First-principles data

blödite-type Na2Mn(SO4)2·4H2O by r2SCAN+U -> elastic constant (C44) 19.7 GPa, elastic constant (C55) 19.7 GPa, elastic constant (C66) 26.1 GPa, elastic constant (C15) -0.1 GPa, elastic constant (C25) 0.7 GPa, elastic constant (C35) 2.2 GPa
TiTa4Mo (C2/m) by r2SCAN -> elastic constant (C44) 57.2 GPa, elastic constant (C55) 67.6 GPa, elastic constant (C66) 69.6 GPa, elastic constant (C15) -0.7 GPa, elastic constant (C25) -1.6 GPa, elastic constant (C35) 15.8 GPa
Sr2MoO5 (C2/m) by r2SCAN (remark: elastically unstable) -> elastic constant (C46) -24.5 GPa
C12H26N6O8 (P-1, No. 2) by r2SCAN+rVV10 -> elastic constant (C45) -10.0 GPa, elastic constant (C46) 4.9 GPa, elastic constant (C56) 1.6 GPa
LiBC2O4F2·2H2O (P2_1/c, No. 14) by r2SCAN+rVV10 -> elastic constant (C46) 5.2 GPa
Pd7P3 (R-3, No. 148) by r2SCAN -> elastic constant (C11) 217 GPa, elastic constant (C12) 157 GPa, elastic constant (C13) 126 GPa, elastic constant (C33) 216 GPa, elastic constant (C44) 23.9 GPa, elastic constant (C14) 8.5 GPa
MnAu8 (I4/mmm, No. 139) by r2SCAN -> elastic constant (C11) 169 GPa, elastic constant (C12) 129 GPa, elastic constant (C13) 141 GPa, elastic constant (C33) 161 GPa, elastic constant (C44) 26.1 GPa, elastic constant (C66) 11.3 GPa
Sr3SnSe4 (P4/mmm, No. 123) by r2SCAN+rVV10 -> elastic constant (C11) 88.3 GPa, elastic constant (C12) 43.4 GPa, elastic constant (C13) 14.7 GPa, elastic constant (C33) 115 GPa, elastic constant (C44) 18.4 GPa, elastic constant (C66) 51.9 GPa